First-principles data

Q: What does r2SCAN meta-GGA give for K₂TaWO₆ (Fm-3m, #225)?
A: The unit cell volume (40 atoms) is 495.2 Å³ and the volume per atom is 12.38 Å³.

Q: What does r2SCAN meta-GGA give for Cu₅Ge (C2/m, #12)?
A: The volume of the conventional unit cell (12 atoms) is 144.4 Å³.